Calculated properties

According to r2SCAN meta-GGA, Mg2IrGa6 in P-3m1 has a N(E_F) with SOC of 0.30 per eV per atom. At the HSE06 hybrid DFT level, Rb2RhCl4F2 in C2/m shows a highest Rh on-site moment magnitude within atom-centered spheres of 0.61 Bohr magnetons.